Simulation summary

Q: What does PET-MAD-S 1.6+D3(BJ) (machine-learned potential) give for cubic ordered Cd0.75Zn0.25S in P-43m?
A: The volume of the unit cell is 187.2 Å³ and the number of atoms in the cell is 8.

Task: estimate the r2SCAN meta-GGA result for monoclinic Ge2NbO6 in P21/c.
Answer: cell volume 364.0 Å³, number of formula units Z 4 and volume per atom 10.11 Å³